First-principles data

La3ScS (Pm-3m) by DFT (LDA) → volume of the conventional unit cell 160.4 Å³, number of formula units Z 1